We ran DFT (r2SCAN) on monoclinic K2HgSiS3Se (Cm, #8) and found that its mean distance from the K site to its 4 nearest neighbours is 3.163 Å.